Simulation summary

* 3R-molybdenum sulfide selenide: r2SCAN+rVV10 ∂P_a/∂T at constant strain at 300 K 1.8 MPa/K, thermal pressure coefficient along the b axis at 300 K 1.8 MPa/K, ∂P_c/∂T at constant strain at 300 K 0.62 MPa/K
* TlZnInS3 (P2_1/m): r2SCAN+rVV10 electron band mass 0.49 m_0
* HZO (HfZrO4) (Pc), nearest-neighbor Va_O–Va_Hf pair, an ordered alloy: HSE (remark: v_Hf–v_O(-4) may not be converged; v_Hf can rearrange into a lower defect) association energy (Va_Hf^{4-} + Va_O^{0} ⇌ (Va_Hf-Va_O)^{4-}, positive means attraction) 0.27 eV
* zinc-blende cadmium telluride, As_Te defect: DD-RSH-CAM (remark: further charges may be stable) zero-phonon line for electron capture in charge state 0 1.51 eV, Franck–Condon shift for electron capture at charge 0 0.25 eV, mean energy of the phonons coupled to electron capture by a center of charge 0 18 meV, lower bound to the Huang-Rhys S factor for electron capture at a centre in charge state 0 14.1, classical electron capture barrier ΔE_b (initial charge 0) 1.58 eV, luminescence band maximum for radiative capture of an electron by the defect with charge 0 1.26 eV
* HoHS (P-6m2): r²SCAN electron effective mass m_n* (density of states) 0.31 m_0, effective density of states in the conduction band at 300 K 4.4e+18 per cm³, energy offset of the second conduction band from the first 2.24 eV, effective hole mass 0.26 m_0, m*_DOS,h 0.33 m_0, valence-band effective DOS at 300 K 4.7e+18 per cm³
* KC4O3SF9 (P-1): r2SCAN+rVV10 elastic constant C45 0.3 GPa, elastic constant C46 0.5 GPa, elastic constant C56 0.0 GPa
* La4BCl4 (C2/m): r2SCAN+rVV10 V_zz at the B nucleus 0.19 ×10²¹ V/m², η of the EFG at B 0.59, absolute value of eQV_zz/h at the boron nucleus 0.187 MHz, maximum boron nuclear quadrupole resonance (NQR) frequency 0.099 MHz
* YCoC2 (Cc): r²SCAN ρλ along the worst axis 192 ×10⁻¹⁶ Ω m²
* K2SnAs2S6 (P-3), holes in the valence band: HSE06 + spin-orbit coupling maximum power factor divided by relaxation time at 300 K 18 ×10¹⁰ W/(m K² s), maximum power factor divided by relaxation time at 600 K 29 ×10¹⁰ W/(m K² s), maximum power factor divided by relaxation time at 900 K 35 ×10¹⁰ W/(m K² s)
* Im-3m V(100) on P-6m2 WC(10-10), fit 2: r2SCAN+rVV10 ideal work of separation (W_sep) 6.15 J m-2, shortest interatomic distance across the interface 2.09 Å, work function of V minus that of WC -1.29 eV
* Bi2GeSe4 (R-3m), electrons: r2SCAN + spin-orbit coupling (remark: The undoped crystal's own electrons and holes change the coefficient by 10 μV/K or more up to 10¹⁹ per cm³ at 600 K and up to 10¹⁹ at 900 K, and the second set's often at heavier doping and lower temperature too. Those values, of which some even have their sign reversed, hang on the gap, and on giving electrons and holes the same relaxation time. r2SCAN usually makes a gap too narrow. HSE06 gives these bands a gap of 0.33 eV) max. power factor/τ (Seebeck magnitude ≥ 100 μV/K, T = 600 K) 5.7 ×10¹⁰ W/(m K² s)
* SrMg2Ga2N4 (P4/m), (120) surface: r²SCAN surface energy 1.19 J m-2